V3O5 [P-1] by r2SCAN+U → cell volume 164.8 Å³, number of formula units Z 2